Q: What does DFT (PBEsol) give for NbO₂ (No. 205)?
A: The unit cell volume is 127.3 Å³ and the number of atoms in the cell is 12.

Q: What does r2SCAN meta-GGA give for CeNi₄Sn (No. 216)?
A: The unit cell volume (24 atoms) is 350.6 Å³ and the volume per atom is 14.61 Å³.

Task: estimate the MACE-MPA-0 (machine-learned potential) result for paraelectric LiNbO₃.
Answer: unit cell volume (hexagonal axes, 30 atoms) 334.9 Å³

Q: What does PET-OMAD-S (machine-learned potential) give for YSc₂N₃ (No. 164)?
A: The unit cell volume (6 atoms) is 73.00 Å³ and the volume per atom is 12.17 Å³.